First-principles data

r2SCAN predicts that cubic Pb₂ZrTiO₆ in Fm3̄m, #225 has a volume of the conventional unit cell (40 atoms) of 528.7 Å³ and a volume per atom of 13.22 Å³.

r²SCAN+U gives orthorhombic ZnNiPtO₄ in Imma, #74 a volume of the conventional unit cell of 307.2 Å³ and a number of atoms in the cell of 28.

HSEsol gives tetragonal HfCo₂Al in I4/mmm, #139 a volume of the conventional unit cell of 106.8 Å³ and a number of atoms in the cell of 8.

r2SCAN predicts that cubic Ba₂HfGeO₆ in Fm3̄m, #225 has a volume of the conventional unit cell (Z = 4) of 524.0 Å³ and a volume per atom of 13.10 Å³.

HSE12 predicts that orthorhombic Y₂ReRu₂ in Immm, #71 has a volume of the conventional unit cell of 199.9 Å³ and a number of atoms in the cell of 10.

r2SCAN predicts that monoclinic PbSn₄Te₅ in C2/m, #12 has a volume of the conventional unit cell (Z = 2) of 657.1 Å³.

PET-OMAD-S+D3(BJ) (machine-learned potential) gives zinc-blende LiBr a volume of the conventional unit cell (8 atoms) of 185.2 Å³.

r2SCAN gives monoclinic ordered SnS₀.₇₅Se₀.₂₅ in C2/m, #12 a volume of the conventional unit cell (16 atoms) of 403.1 Å³ and a volume per atom of 25.19 Å³.

MS-B86bl gives NiAs-type PtPb a volume of the conventional unit cell (4 atoms) of 88.04 Å³.

PBE predicts that B1 RbF has a volume of the conventional unit cell of 188.9 Å³ and a number of atoms in the cell of 8.

r²SCAN+rVV10 predicts that tetragonal GaAsSe₄ in I4̄, #82 has a volume of the conventional unit cell of 320.5 Å³ and a number of formula units Z of 2.

rev-vdW-DF2 gives A15 V3Si in Pm-3n a volume of the conventional unit cell of 103.0 Å³ and a number of atoms in the cell of 8.

r2SCAN gives cubic Sc₆TlPbC₂ in Fm3̄m, #225 a volume of the conventional unit cell of 751.6 Å³, a number of formula units Z of 4 and a volume per atom of 18.79 Å³.

PET-OMat-S (machine-learned potential) predicts that orthorhombic Fe₂NiPd in Cmmm, #65 has a volume of the conventional unit cell (8 atoms) of 100.7 Å³.

PBEsol gives rhombohedral NaAsCO in R3̄, #148 (remark: doubtful: two programs disagree under PBEsol) a volume of the conventional unit cell (hexagonal axes, 72 atoms) of 1319 Å³.

PBEsol gives trigonal BaZrAs₂O₈ in P3̄, #147 a volume of the conventional unit cell (Z = 1) of 188.6 Å³.